Calculated properties

PBEsol run on Ag2ZnSiO4 [Pc], +1.6% biaxial strain in the (001) plane finished: electron effective mass = 0.30 electron masses
Boltzmann equation in the hybrid HSE06 run on ordered Sn0.25Ge0.25Si0.5 [I-42d], temperature: 300 finished: mean lattice thermal conductivity in HSE06 at 300 K = 57.0 W/(m K), lattice thermal conductivity in its worst direction at 300 K by the Boltzmann equation in HSE06 = 52.84 W/(m K), ratio of the best direction's lattice thermal conductivity to the worst's at 300 K by the Boltzmann equation in HSE06 = 1.12, mean width of the phonons, as a share of their frequency, at 300 K by the Boltzmann equation in HSE06 = 0.18 %, share of the lattice thermal conductivity that is tunnelling between modes at 300 K by the Boltzmann equation in HSE06 = 0.36 %